First-principles data

Calculations on tetragonal VAu2Zn [P4/mmm] with r²SCAN yield a states at Fermi level with spin-orbit coupling of 0.42 per eV per atom. With r²SCAN, we obtain for Ni21Sn2P6 [Fm-3m] a states at Fermi level with spin-orbit coupling of 0.24 per eV per atom.